DFT (r2SCAN) gives LiBeP (space group F$\bar{4}$3m, no. 216) a total spin moment of 0.00 μB per formula unit.
DFT (PBE) predicts that TeCr$_3$O$_8$ (space group Pm, no. 6) (remark: another spin order may be lower) has a total spin moment of 6.0 μB per formula unit.
DFT (r2SCAN) predicts that ZrGe (space group Pnma) has a total spin moment of 0.00 μB per formula unit.
DFT (r2SCAN) predicts that TiTa$_4$N$_5$ (space group R$\bar{3}$m, no. 166) (remark: the magnetic order is undecided) has a total spin moment of 0.85 μB per formula unit.
DFT (PBE) gives Sc$_2$Fe$_2$Sn (space group P4/mbm, no. 127) (remark: another spin order may be lower) a total spin moment of 3.58 μB per formula unit.
DFT (r2SCAN) predicts that CoHf$_2$N$_2$ (space group I4/mmm, no. 139) has a total spin moment of 0.79 μB per formula unit.
DFT (r2SCAN) predicts that Pt$_2$CdZn (space group P4/mmm, no. 123) has a total spin moment of 0.00 μB per formula unit.
DFT (r2SCAN) predicts that Fe$_{11}$Co$_5$ (space group Pm$\bar{3}$m, no. 221) has a total spin moment of 38.37 μB per formula unit.
DFT (r2SCAN) predicts that YFe2Al (space group Pmma) has a total spin moment of 4.22 μB per formula unit.
DFT (r2SCAN) gives Sc$_4$SeS$_4$ (space group C222$_1$, no. 20) a total spin moment of 0.00 μB per formula unit.
DFT (PBEsol) gives CrFe2Ru (space group P4mm) (remark: not the ground state) a total spin moment of 4.71 μB per formula unit.
r2SCAN+rVV10 predicts that Cs$_{12}$HfSiTe$_2$F$_{16}$ (space group P4/mmm, no. 123) has a total spin moment of 0.00 μB per formula unit.
MS2 gives ZrCrN2 (space group P-3m1) (remark: not the ground state) a total spin moment of 2.41 μB per formula unit.
DFT (r2SCAN) predicts that MoCoNi (space group P3m1, no. 156) (remark: doubtful; another spin order may be lower) has a total spin moment of 1.97 μB per formula unit.
DFT (r2SCAN) gives HT-TiPtGe (space group Pnma) a total spin moment of 0.00 μB per formula unit.
DFT (r2SCAN) predicts that NaScW$_2$O$_8$ (space group P2/c, no. 13) has a total spin moment of 0.00 μB per formula unit.
DFT (PBE) gives Mg$_2$PtSi (space group P6$_3$/mmc, no. 194) a total spin moment of 0.00 μB per formula unit.
DFT (PBE) gives Rb$_2$K$_4$MnBi$_5$ (space group Pmmn, no. 59) (remark: another spin order may be lower) a total spin moment of 4.42 μB per formula unit.
DFT (r2SCAN) predicts that LiSr$_3$TaO$_6$ (space group R$\bar{3}$c, no. 167) has a total spin moment of 0.00 μB per formula unit.
DFT (PBE) predicts that NiAs-type TiAs has a total spin moment of 0.00 μB per formula unit.
DFT (r2SCAN) predicts that Ba$_5$Sr$_2$Ca$_{12}$ (space group P$\bar{1}$, no. 2) has a total spin moment of 0.00 μB per formula unit.
r2SCAN+rVV10 gives HfAs$_2$ (space group Pnma, no. 62) a total spin moment of 0.00 μB per formula unit.
DFT (r2SCAN) predicts that LiMg2GeP3 (space group Cc) has a total spin moment of 0.00 μB per formula unit.
DFT-LDA gives Mn2TiS4 (space group C2/m) (remark: other calculations of this phase find no net moment) a total spin moment of 6.15 μB per formula unit.
DFT (PBE) predicts that BaNiFeF$_7$ (space group Imma, no. 74) has a total spin moment of 3.0 μB per formula unit.
DFT (r2SCAN) predicts that SrBON (space group P2$_1$/c, no. 14) has a total spin moment of 0.00 μB per formula unit.
DFT (r2SCAN) predicts that La$_8$Co$_2$Ni (space group Cm, no. 8) has a total spin moment of 0.00 μB per formula unit.
DFT (PBE) predicts that MnFePtNi5 (space group P4/mmm) (remark: another spin order may be lower) has a total spin moment of 9.79 μB per formula unit.
DFT (r2SCAN) gives MnSbO$_4$ (space group I4$_1$md, no. 109) a total spin moment of 4.00 μB per formula unit.
r2SCAN+U predicts that Y2VO5 (space group C2/c) has a total spin moment of 1.00 μB per formula unit.
r2SCAN+rVV10 gives Al2Te2S (space group Imm2) a total spin moment of 0.00 μB per formula unit.
DFT (r2SCAN) predicts that GdSn3 (space group Pm-3m) has a total spin moment of 0.00 μB per formula unit.